LuNO₅H₂ (P2₁) was studied in HSE06, where its theoretical E_gap equals 5.61 eV.